Simulation summary

According to optPBE-vdW, vulcanite copper monotelluride (space group Pmmn) has a cell volume of 96.84 Å³, a number of atoms in the cell of 4 and a volume per atom of 24.21 Å³.

At the PBEsol level, orthorhombic CuInSnO4 (space group Pmc21) shows a cell volume (14 atoms) of 166.5 Å³.

According to PBEsol, hexagonal Sc5Pb3 (space group P63/mcm) has a cell volume of 377.0 Å³, a number of atoms in the cell of 16 and a volume per atom of 23.56 Å³.

According to r2SCAN, hexagonal Ba4Y3AgAl4O15 (space group P63mc) has a cell volume of 745.7 Å³, a number of atoms in the cell of 54 and a volume per atom of 13.81 Å³.